First-principles data

LaIr2 [Fd-3m] / HSE06 / lowest optical phonon at the zone centre (negative if imaginary): 61.10 cm⁻¹
VW$_{2}$CN$_{2}$ [C2], at 10 GPa / PET-OMAD-S (machine-learned potential) / lowest optical phonon at the zone centre (negative if imaginary): 226.3 cm⁻¹
HfTiGe$_{4}$ [Amm2], (001) biaxial strain, ε = -2.4% / r2SCAN / lowest optical phonon at the zone centre (negative if imaginary): 94.89 cm⁻¹
SnPtS3Se [Cm], +1% uniaxial strain along [001] / rVV10 / lowest optical phonon at the zone centre (negative if imaginary): 84.73 cm⁻¹
KCd$_{2}$BO$_{3}$BrCl [R3], constrained to the RbCd$_{2}$BO$_{3}$BrCl lattice / PBEsol / lowest optical phonon at the zone centre (negative if imaginary): 30.25 cm⁻¹
MoNi [Pmma] / r2SCAN / lowest optical phonon at the zone centre (negative if imaginary): 61.59 cm⁻¹
TiZr$_{3}$SSe$_{7}$ [P3m1], (0001) biaxial strain, ε = -0.5% / rVV10 / lowest optical phonon at the zone centre (negative if imaginary): 18.33 cm⁻¹
SrIrCuZn [R3m], -1.5% axial strain in the [1$\bar{1}$00] direction / r2SCAN / lowest optical phonon at the zone centre (negative if imaginary): 62.74 cm⁻¹